DFT results

Q: What does r²SCAN+rVV10 with HSE06 band edges give for R-3c Al2O3(01-12) on a R-3 MgPdF6(01-12) substrate?
A: The valence band offset (Al2O3 relative to MgPdF6) is 1.21 eV and the conduction band offset (Al2O3 relative to MgPdF6) is 5.17 eV.

Q: What does r²SCAN+rVV10 with HSE06 band edges give for R-3m SrCN2(11-20) on an I41/a CaWO4(112) substrate?
A: The valence band offset (SrCN2 relative to CaWO4) is 2.58 eV and the conduction band offset (SrCN2 relative to CaWO4) is 1.40 eV.

Q: What does r²SCAN+rVV10 with HSE06 band edges give for Fm-3m CaF2(110) on an I4mm BaSrTi2O6(100) [perovskite (110)] substrate?
A: The valence band offset (CaF2 relative to BaSrTi2O6) is -3.61 eV and the conduction band offset (CaF2 relative to BaSrTi2O6) is 2.57 eV.

Q: What does r²SCAN+rVV10 with HSE06 band edges give for Ia-3 Dy2O3(110) on a Pnma NaMgF3(001) substrate (remark: 4f levels left out)?
A: The valence band offset (Dy2O3 relative to NaMgF3) is 3.31 eV and the conduction band offset (Dy2O3 relative to NaMgF3) is -0.81 eV.